Calculated properties

PbAl2TiO6 (P4/mmm, no. 123) by PBEsol -> volume of the unit cell (Z = 1) 99.59 Å³
low cristobalite (SiO2) by PBEsol -> volume of the unit cell 177.7 Å³, number of formula units Z 4